Calculated properties

With r2SCAN+rVV10, we obtain for Na2AgBi in #123 a total spin moment per formula unit of 0.00 μB. Calculations on MnSiO3 in P21/c with r2SCAN0 (remark: in its own antiferromagnetic order) yield a magnetic moment of 0.00 μB/formula unit. Calculations on LaAc3Ni2Pd2 in #25 with r2SCAN yield a magnetic moment per formula unit of 0.00 μB. Calculations on AgCd2AlTe4 in I-42m with r2SCAN+rVV10 yield a magnetic moment of 0.00 μB/formula unit. With optB86b-vdW, we obtain for zircon-type gadolinium orthovanadate (remark: in its own antiferromagnetic order) a magnetic moment per formula unit of 0.00 μB. Calculations on LiMgCoPb in F-43m with PBEsol (remark: doubtful) yield a magnetic moment of 0.20 μB per formula unit. Calculations on ZnRh2Te2 in P3m1 with r2SCAN yield a magnetic moment of 0.00 μB/formula unit. With r2SCAN+U, we obtain for K3PuSi2O7 in #63 a magnetic moment of 5.00 μB per formula unit. Calculations on LaNiO6Br in #149 with mBEEF (remark: not the ground state) yield a net magnetic moment of 2.00 μB/formula unit. With HSEsol, we obtain for HfVO4 in #13 a net moment per formula unit of 0.00 μB. With DD-r2SCANH, we obtain for Li3CrH6 in #12 (remark: another spin order may be lower) a magnetic moment per formula unit of 3.0 μB. Calculations on MnRhIr2 in #123 with r2SCAN yield a total spin moment of 0.00 μB/formula unit. Calculations on Pb4Se3S in #221 with r2SCAN+rVV10 yield a total magnetic moment of 0.00 μB/formula unit. With r2SCAN+rVV10, we obtain for t-sodium tetrathiophosphate a magnetic moment per formula unit of 0.00 μB. With r2SCAN, we obtain for Ba2AuN in #166 a magnetic moment of 0.00 μB per formula unit. Calculations on TiRuRhIn in #216 with r2SCAN yield a net magnetic moment of 0.00 μB per formula unit.